First-principles data

SrCaLaSbO6 (space group Pc) by DFT-r2SCAN -> phonon contribution to the Helmholtz free energy (T = 50 K) 58 meV/atom, phonon contribution to the Helmholtz free energy (T = 100 K) 57 meV/atom, phonon contribution to the Helmholtz free energy (T = 200 K) 46 meV/atom, phonon contribution to the Helmholtz free energy (T = 298 K) 27 meV/atom, phonon contribution to the Helmholtz free energy (T = 600 K) -68 meV/atom, phonon contribution to the Helmholtz free energy (T = 1000 K) -251 meV/atom
BaSrHfSnO6 (space group F-43m) by DFT-r2SCAN -> formation energy per atom -3.06 eV/atom
GaInZnTeSe<sub>3</sub> (space group P1, triclinic) by r²SCAN+rVV10 -> second-order elastic constant C<sub>11</sub> 55.9 GPa, second-order elastic constant C<sub>12</sub> 27.3 GPa, second-order elastic constant C<sub>13</sub> 32.9 GPa, second-order elastic constant C<sub>22</sub> 57.2 GPa, second-order elastic constant C<sub>23</sub> 33.1 GPa, second-order elastic constant C<sub>33</sub> 58.0 GPa
W<sub>2</sub>C (space group Pbcn, orthorhombic) by PBEsol + spin-orbit coupling -> Drude plasma frequency 4.3 eV, r.m.s. band velocity at the Fermi level 0.41 ×10⁶ m/s, Allen–Dynes logarithmically averaged phonon energy 19 meV, coupling-weighted RMS phonon energy 32 meV, EPC constant λ × second moment of the phonon energy ⟨ω²⟩ 750 meV², phonon energy at which the cumulative electron-phonon coupling λ(ω) reaches half its total 16 meV
Ag2HgGeTeS3 (space group Cm) by r²SCAN+rVV10 -> K<sub>0</sub> 49 GPa
C<sub>14</sub>H<sub>12</sub>F<sub>2</sub>MgO<sub>6</sub> (space group P2<sub>1</sub>/c, monoclinic) by r²SCAN+rVV10 -> shear modulus 7.2 GPa, Young's modulus E 19.0 GPa, transverse contraction ratio 0.32, volumetric mass density 1.65 g/cm^3, bulk modulus under hydrostatic loading 15.5 GPa, universal anisotropy 2.9
NiMg<sub>7</sub>Si<sub>4</sub>O<sub>16</sub> (space group P-1, triclinic), 300 K by r²SCAN+U -> κ<sub>L</sub> ∥ a (within one 100 nm grain) 8.4 W m-1 K-1, intragranular κ<sub>lat</sub> along the b axis (grain size 100 nm) 7.5 W m-1 K-1, lattice thermal conductivity along the c axis within a single 100 nm grain 3.8 W m-1 K-1
Cu<sub>3</sub>Mn<sub>2</sub>Ge (space group P6<sub>3</sub>/mmc, hexagonal) by OFR2 (remark: not the ground state) -> formation energy per atom 0.05 eV/atom
Hf4PdAg (space group P4/mmm) by DFT-r2SCAN -> mean interband ε″ (800–2500 nm) 34
IrTi<sub>6</sub>As<sub>2</sub> (space group P-62m, hexagonal) by DFT-r2SCAN (remark: metallic, and in good metals electrons carry most of the heat) -> K/G 1.95, longitudinal acoustic velocity 5.83 km/s, transverse sound velocity 3.22 km/s, average speed of sound 3.59 km/s, T<sub>Debye</sub> 422 K, minimum lattice thermal conductivity 1.1 W m-1 K-1
orthorhombic ZrSi(111)/trigonal Se(10-10) by r²SCAN+rVV10 with HSE06 band edges (remark: this method failed a lab check: a barrier's change between two metals on one substrate) -> E<sub>c</sub> − E<sub>F</sub> at the interface 1.35 eV, E<sub>F</sub> − E<sub>v</sub> at the interface 0.22 eV
Zn<sub>3</sub>PtHf<sub>4</sub> (space group Pmm2, orthorhombic) by DFT-r2SCAN -> shear modulus 60.7 GPa, Young's modulus E 158 GPa, transverse contraction ratio 0.31, volumetric mass density 12.6 g/cm^3, bulk modulus under hydrostatic loading 135 GPa, universal anisotropy 1.2
junction between Ge and Si<sub>0.25</sub>Ge<sub>0.65625</sub>Sn<sub>0.09375</sub> on Ge(001) by HSE06 + spin-orbit coupling -> conduction band offset (Si<sub>0.25</sub>Ge<sub>0.65625</sub>Sn<sub>0.09375</sub> relative to Ge) 0.048 eV, valence band offset (Ge relative to Si<sub>0.25</sub>Ge<sub>0.65625</sub>Sn<sub>0.09375</sub>) 0.027 eV, calculated E<sub>g</sub>(Ge) 0.716 eV, calculated E<sub>g</sub>(Si<sub>0.25</sub>Ge<sub>0.65625</sub>Sn<sub>0.09375</sub>) 0.791 eV
La<sub>2</sub>Te<sub>4</sub>SO<sub>14</sub> (space group P-1, triclinic) by DFT-HSE06 -> calculated lowest direct bandgap 4.83 eV, calculated fundamental gap including spin–orbit effects 4.70 eV, calculated lowest direct bandgap including spin-orbit interaction 4.76 eV
SnAu<sub>3</sub>La<sub>2</sub> (space group Pmm2, orthorhombic) by DFT-r2SCAN -> atomic volume 25.2 Å³ per atom
AlAg<sub>2</sub>NaCl<sub>6</sub> (space group Fm-3m, cubic) by DFT-r2SCAN -> formation energy per atom -1.15 eV/atom
C14H20Cl2N2Na2O7S2 (space group C2) by r²SCAN+rVV10 -> K<sub>0</sub> 17 GPa
ordered K<sub>2</sub>Si<sub>0.5</sub>Ge<sub>0.5</sub>As<sub>2</sub> (space group I222, orthorhombic) by DFT-PBEsol -> calculated energy gap 0.79 eV
BiAgO<sub>2</sub> (space group P2<sub>1</sub>/m, monoclinic) by DFT-HSE06 -> optical dielectric constant 5.37, refractive index 2.32, linear birefringence 0.217, reflectivity below the band gap 0.158, electronic polarizability α<sub>e</sub> 9.84 Å³ per formula unit
Sc<sub>5</sub>MgS<sub>6</sub> (space group C2/m, monoclinic) by DFT-r2SCAN -> small-sphere absorption in water over the 400–700 nm range 47 μm²/μm³, small-sphere absorption in water over the 700–1350 nm range 6.7 μm²/μm³
SrPdSn2 (space group Cmcm) by DFT-r2SCAN -> shear modulus 21.9 GPa, Young's modulus E 58.1 GPa, transverse contraction ratio 0.32, volumetric mass density 7.03 g/cm^3, bulk modulus under hydrostatic loading 51.2 GPa, universal anisotropy 1.4
ordered LiSr<sub>0.5</sub>Ca<sub>0.5</sub>Br<sub>3</sub> (space group R3, rhombohedral) by r²SCAN+rVV10 -> hole eff. mass (ab plane) 6.6 m_e, hole effective mass along the c axis 1.3 m_e
HgCs<sub>2</sub>F<sub>4</sub> (space group I4/mmm, tetragonal), positive charge carriers (holes) by r²SCAN + spin-orbit coupling -> (S²σ/τ)_max at T = 300 K 22 ×10¹⁰ W/(m K² s), (S²σ/τ)_max at T = 600 K 49 ×10¹⁰ W/(m K² s), (S²σ/τ)_max at T = 900 K 65 ×10¹⁰ W/(m K² s)
Al<sub>4</sub>Zr<sub>2</sub>C<sub>5</sub> (space group R-3m, rhombohedral) by HSE06 + spin-orbit coupling -> Seebeck coefficient S of the undoped material at 300 K -10 μV K⁻¹, Seebeck coefficient S of the undoped material at 600 K -18 μV K⁻¹, Seebeck coefficient S of the undoped material at 900 K -21 μV K⁻¹
LiRh<sub>2</sub>Zr (space group P4/mmm, tetragonal) by DFT-HSE06 -> wavenumber of the lowest-lying optical phonon at the Brillouin zone centre (negative if imaginary) 129.2 1/cm
PtVHf<sub>2</sub>N (space group P4/mmm, tetragonal) by DFT-r2SCAN -> bare intraband plasma frequency ħω_p 3.06 eV, lowest principal unscreened plasma frequency 1.21 eV, energy of the lowest-lying plasmon 10.72 eV, solar absorptance α<sub>s</sub> (opaque) 49 %, visible transmittance T<sub>vis</sub> at a film thickness of 10 nm 24 %, spectral width of the indefinite-permittivity range 0.09 eV
SbS (space group P-3m1, trigonal) by HSE06 + spin-orbit coupling -> S<sub>a</sub> (undoped, 300 K) -77 μV K⁻¹, S<sub>a</sub> (undoped, 600 K) -34 μV K⁻¹, S<sub>a</sub> (undoped, 900 K) -18 μV K⁻¹
YLi<sub>2</sub>NaP<sub>2</sub> (space group P-3m1, trigonal), in the NaLi<sub>2</sub>AcP<sub>2</sub> lattice by DFT-HSE06 -> calculated minimum direct energy gap 2.071 eV
Fe5Pb (space group P-3m1), no spin by DFT-PBEsol -> electronic density of states near the Fermi level (within about 0.2 eV) 1.932 states/eV per atom, relative energy vs. the run started from ferromagnetic order 337.0 meV per Fe atom
TiRhIrCu (space group Pmmm) by DFT-r2SCAN -> distance between the nearest iridium and copper atoms 2.64 Å, distance between the nearest titanium and rhodium atoms 2.64 Å
NiMn2O6 (space group P-31m), at 300 K by r²SCAN+U -> third- to second-order force ratio F<sub>3</sub>/F<sub>2</sub> in percent at classical thermal displacements 14, four-phonon scattering as a percentage of all scattering of heat-carrying phonons 3, percent of lattice heat conduction due to interband phonon tunneling 2
Ag<sub>4</sub>SiO<sub>4</sub> (space group P4<sub>2</sub>/n, tetragonal), N at the O position by DFT-HSE06 (remark: further charges may be stable) -> acceptor ionization energy (−1/0) 1.19 eV, charge-state transition level (−1/0) under the CBM 0.66 eV